Calculated properties

| compound | space group | method | mean Pt-site bond distance (CN = 12) [Å] |
|---|---|---|---|
| monoclinic Al5CuPt2 | No. 6 | r²SCAN | 2.777 |